First-principles data

Crystal; Symmetry; Theory; Energy separation between the two highest valence bands [eV]
CaIn2As2; R-3m; r²SCAN+rVV10; 0.92
Li2RuH6; Immm; r2SCAN; 0.46
H-type La2Si2O7; P-1; r2SCAN; 0.00
Rb3KAu2As2; Pm; r²SCAN+rVV10; 0.61